Calculated properties

compound, method, Hill-averaged shear modulus GH [GPa], aggregate Young's modulus Y (VRH) [GPa], single-crystal elastic constant C11 [GPa], single-crystal elastic constant C12 [GPa], single-crystal elastic constant C13 [GPa], single-crystal elastic constant C33 [GPa]
chalcopyrite silver aluminum ditelluride, PET-OMAD-S (machine-learned potential), 16.31, 43.90, 62.77, 40.91, 40.56, 58.17